At the r2SCAN+rVV10 level, amorphous Si0.63B0.21Mg0.16O1.22N0.34 (remark: a learned potential made the glass) shows an average bond length d_avg of 1.688 Å and an energy of formation ΔEf of -2.406 eV atom⁻¹.